First-principles data

[rigid-ion Morse (force field)] magnesium zinc oxide (Mg2ZnO3) (Immm), [001] axis strained uniaxially by +0.8%: strain energy per atom = 0.489 meV/atom, uniaxial stress σ (positive in tension) = 2.080 GPa
[EAM (force field)] TiAl3Cu12 (Fmm2), +1% uniaxial strain along [100], other dimensions held (remark: doubtful: it relaxed to a cell whose proportions differ from the given one's by over 8%): strain energy per atom = 0.700 meV/atom, uniaxial stress σ (positive in tension) = 1.664 GPa
[PBEsol] rock-salt CdS (Fm-3m), [111] axis strained uniaxially by -1%: strain energy per atom = 0.569 meV/atom, uniaxial stress σ (positive in tension) = -0.895 GPa
[PBEsol] sodium yttrium bismuth telluride (Na2YBiTe4) (P2/m), (100) in-plane biaxial strain of +2%: strain energy per atom = 3.689 meV/atom, ⟨σ_∥⟩ (tension positive) = 0.915 GPa
[rigid-ion Morse (force field)] LiMgFeO3 (Imm2), -1.5% uniaxial strain along [001]: strain energy per atom = 1.527 meV/atom, uniaxial stress σ (positive in tension) = -3.753 GPa
[r2SCAN] cesium rubidium rhenium oxide (CsRb2ReO4) (I-4), (001)-plane biaxial strain: +2.4%, cell clamped out of plane: strain energy per atom = 6.703 meV/atom, ⟨σ_∥⟩ (tension positive) = 1.873 GPa
[MACE-MPA-0 (machine-learned potential)] intermetallic Sc2MnNi3 (Cmmm), uniaxial ε_[001] = +1.6%, ε_⊥ = 0: strain energy per atom = 2.101 meV/atom, uniaxial stress σ (positive in tension) = 2.860 GPa
[r²SCAN+rVV10] Cu2CdSnS2Se2 (C2), -0.75% biaxial strain in the (001) plane: strain energy per atom = 0.678 meV/atom, ⟨σ_∥⟩ (tension positive) = -0.642 GPa